{"compound": "body-centered cubic Ta(100) covered by triclinic HfZrO4(001)", "method": "r²SCAN+rVV10", "remark": "an idealized interface; this method failed its lab check", "inverse interface capacitance with frozen ions [m²/F]": -2.7, "added equivalent oxide thickness with frozen ions [Å]": -0.9}
{"compound": "cubic Fe(110) covered by orthorhombic AlGaN2(110)", "method": "r²SCAN+rVV10", "remark": "an idealized interface; this method failed its lab check", "inverse interface capacitance with frozen ions [m²/F]": -1.7, "added equivalent oxide thickness with frozen ions [Å]": -0.6}